First-principles data

crystal; space group; functional; result
La8Rh3IrAu4; R-3m; r²SCAN; "ε2 at 3 eV excluding the intraband (Drude) term 13; ε2 at 5 eV excluding the intraband (Drude) term 6.9"
Ag2Mg2F7; Fd-3m; r²SCAN; "ε2 at 3 eV excluding the intraband (Drude) term 0.70; ε2 at 5 eV excluding the intraband (Drude) term 0.89"
HfRuSn; P-62m; r²SCAN; "ε2 at 0.5 eV excluding the intraband (Drude) term 15; ε2 at 0.75 eV excluding the intraband (Drude) term 10; ε2 at 1 eV excluding the intraband (Drude) term 12; ε2 at 1.25 eV excluding the intraband (Drude) term 17; ε2 at 1.5 eV excluding the intraband (Drude) term 15; ε2 at 2 eV excluding the intraband (Drude) term 18"
CaLaGa; Cmcm; r²SCAN; "ε2 at 3 eV excluding the intraband (Drude) term 5.7; ε2 at 5 eV excluding the intraband (Drude) term 5.4"
Mg2TiRh3; P4/mmm; r²SCAN; "ε2 at 3 eV excluding the intraband (Drude) term 17; ε2 at 5 eV excluding the intraband (Drude) term 8.0"
HfTiSnC; P-3m1; r²SCAN; "ε2 at 3 eV excluding the intraband (Drude) term 15; ε2 at 5 eV excluding the intraband (Drude) term 14"
SmRh4B4; P42/nmc; r²SCAN; "ε2 at 3 eV excluding the intraband (Drude) term 15; ε2 at 5 eV excluding the intraband (Drude) term 9.3"
Hf2ZrB6; P6/mmm; r²SCAN; "ε2 at 3 eV excluding the intraband (Drude) term 14; ε2 at 5 eV excluding the intraband (Drude) term 8.0"
La5Ag5Zn2; C2/m; r²SCAN; "ε2 at 0.5 eV excluding the intraband (Drude) term 100; ε2 at 0.75 eV excluding the intraband (Drude) term 64; ε2 at 1 eV excluding the intraband (Drude) term 44; ε2 at 1.25 eV excluding the intraband (Drude) term 29; ε2 at 1.5 eV excluding the intraband (Drude) term 22; ε2 at 2 eV excluding the intraband (Drude) term 11"
YbMnO4; I41/amd; r²SCAN+U; "ε2 at 3 eV excluding the intraband (Drude) term 1.7; ε2 at 5 eV excluding the intraband (Drude) term 5.3"
Y4SnSe2S; Imma; r²SCAN+rVV10; "ε2 at 0.5 eV excluding the intraband (Drude) term 36; ε2 at 0.75 eV excluding the intraband (Drude) term 18; ε2 at 1 eV excluding the intraband (Drude) term 8.4; ε2 at 1.25 eV excluding the intraband (Drude) term 7.7; ε2 at 1.5 eV excluding the intraband (Drude) term 6.9; ε2 at 2 eV excluding the intraband (Drude) term 7.6"
CaFeRuGe2; I-4m2; r²SCAN; "ε2 at 0.5 eV excluding the intraband (Drude) term 20; ε2 at 0.75 eV excluding the intraband (Drude) term 18; ε2 at 1 eV excluding the intraband (Drude) term 20; ε2 at 1.25 eV excluding the intraband (Drude) term 21; ε2 at 1.5 eV excluding the intraband (Drude) term 23; ε2 at 2 eV excluding the intraband (Drude) term 17"
BaIrCuGa2; P4/mmm; r²SCAN; "ε2 at 0.5 eV excluding the intraband (Drude) term 3.1; ε2 at 0.75 eV excluding the intraband (Drude) term 2.2; ε2 at 1 eV excluding the intraband (Drude) term 1.9; ε2 at 1.25 eV excluding the intraband (Drude) term 2.5; ε2 at 1.5 eV excluding the intraband (Drude) term 5.6; ε2 at 2 eV excluding the intraband (Drude) term 10"
Ca2YMg2; Cmmm; r²SCAN; "ε2 at 3 eV excluding the intraband (Drude) term 7.7; ε2 at 5 eV excluding the intraband (Drude) term 3.2"
Mg2Rh5ZnB2; P4/mbm; r²SCAN; "ε2 at 0.5 eV excluding the intraband (Drude) term 44; ε2 at 0.75 eV excluding the intraband (Drude) term 38; ε2 at 1 eV excluding the intraband (Drude) term 25; ε2 at 1.25 eV excluding the intraband (Drude) term 20; ε2 at 1.5 eV excluding the intraband (Drude) term 20; ε2 at 2 eV excluding the intraband (Drude) term 14"
AgAu2SiTe4; I-42m; r²SCAN+rVV10; "ε2 at 3 eV excluding the intraband (Drude) term 8.7; ε2 at 5 eV excluding the intraband (Drude) term 7.7"
Sr2Au3Zn6; P-62m; r²SCAN; "ε2 at 0.5 eV excluding the intraband (Drude) term 115; ε2 at 0.75 eV excluding the intraband (Drude) term 71; ε2 at 1 eV excluding the intraband (Drude) term 39; ε2 at 1.25 eV excluding the intraband (Drude) term 25; ε2 at 1.5 eV excluding the intraband (Drude) term 23; ε2 at 2 eV excluding the intraband (Drude) term 15"
Ca3ZnAl3; C2/m; r²SCAN; "ε2 at 3 eV excluding the intraband (Drude) term 8.5; ε2 at 5 eV excluding the intraband (Drude) term 4.7"
ordered CuSb0.5As0.5; Amm2; r²SCAN; "ε2 at 3 eV excluding the intraband (Drude) term 6.1; ε2 at 5 eV excluding the intraband (Drude) term 11"
La4ScZn; P4/mmm; r²SCAN; "ε2 at 3 eV excluding the intraband (Drude) term 9.2; ε2 at 5 eV excluding the intraband (Drude) term 4.0"
Sr2PdAs2; C2/m; r²SCAN+rVV10; "ε2 at 0.5 eV excluding the intraband (Drude) term 12; ε2 at 0.75 eV excluding the intraband (Drude) term 9.5; ε2 at 1 eV excluding the intraband (Drude) term 13; ε2 at 1.25 eV excluding the intraband (Drude) term 5.8; ε2 at 1.5 eV excluding the intraband (Drude) term 4.2; ε2 at 2 eV excluding the intraband (Drude) term 10"
SrPt2Sb2; P4/nmm; r²SCAN; "ε2 at 0.5 eV excluding the intraband (Drude) term 64; ε2 at 0.75 eV excluding the intraband (Drude) term 36; ε2 at 1 eV excluding the intraband (Drude) term 24; ε2 at 1.25 eV excluding the intraband (Drude) term 23; ε2 at 1.5 eV excluding the intraband (Drude) term 19; ε2 at 2 eV excluding the intraband (Drude) term 12"
YNi5P3; Cmcm; r²SCAN; "ε2 at 0.5 eV excluding the intraband (Drude) term 55; ε2 at 0.75 eV excluding the intraband (Drude) term 41; ε2 at 1 eV excluding the intraband (Drude) term 31; ε2 at 1.25 eV excluding the intraband (Drude) term 27; ε2 at 1.5 eV excluding the intraband (Drude) term 21; ε2 at 2 eV excluding the intraband (Drude) term 19"
Pd6SiSb2; P-62m; r²SCAN; "ε2 at 0.5 eV excluding the intraband (Drude) term 33; ε2 at 0.75 eV excluding the intraband (Drude) term 49; ε2 at 1 eV excluding the intraband (Drude) term 33; ε2 at 1.25 eV excluding the intraband (Drude) term 27; ε2 at 1.5 eV excluding the intraband (Drude) term 21; ε2 at 2 eV excluding the intraband (Drude) term 27"